DFT results

PbCdSSe [P63mc] was studied in r²SCAN, where its volume of the unit cell (8 atoms) equals 256.9 Å³.
Mn2RhGeO6 [R3] was studied in r²SCAN+U, where its unit cell volume (hexagonal axes) equals 317.1 Å³ and its number of atoms in the cell equals 30.
AlIn2GaSe6 [R3] was studied in GGA-PBEsol, where its unit cell volume (hexagonal axes) equals 690.4 Å³ and its number of atoms in the cell equals 30.
HfSiO4 (hafnium silicate) [R-3m] was studied in r²SCAN, where its conventional cell volume (hexagonal axes, 18 atoms) equals 166.1 Å³.
Within r²SCAN, LaAsO3 [P21/m] is found to have a volume of the conventional unit cell of 141.9 Å³ and a number of atoms in the cell of 10.
Y2Ni2Te [P-6m2] was studied in PET-OMat-S (machine-learned potential), where its unit cell volume (Z = 1) equals 111.7 Å³ and its volume per atom equals 22.34 Å³.
GaBiTeSe [Cm] was studied in GGA-PBEsol, where its cell volume V (Z = 6) equals 657.1 Å³.
Within rVV10, TaWSn2S8 [P3m1] is found to have a unit cell volume of 254.1 Å³ and a number of formula units Z of 1.
MnRu2As [Fm-3m] was studied in r²SCAN, where its unit cell volume equals 216.5 Å³ and its number of atoms in the cell equals 16.
B2 ruthenium aluminide was studied in revPBE, where its cell volume equals 27.40 Å³, its number of atoms in the cell equals 2 and its volume per atom equals 13.70 Å³.
LiAg2Sn [P4/mmm] was studied in r²SCAN, where its cell volume V (Z = 1) equals 72.64 Å³ and its volume per atom equals 18.16 Å³.
zinc-blende SiGe [F-43m] was studied in HSE06, where its unit cell volume equals 170.7 Å³, its number of formula units Z equals 4 and its volume per atom equals 21.33 Å³.
Within GGA-PBE, NaPt3Al [P6/mmm] is found to have a cell volume (Z = 2) of 175.5 Å³.
Within r²SCAN, Zr4Co2In4Sn [P2/m] is found to have a cell volume V of 223.4 Å³ and a number of formula units Z of 1.
BaBi2B2O7 [R32] was studied in PBEsol+D3(BJ), where its conventional cell volume (hexagonal axes, Z = 3) equals 507.8 Å³.
Within GGA-PBE, TiMoN2 [P-3m1] is found to have a volume of the unit cell (4 atoms) of 39.59 Å³.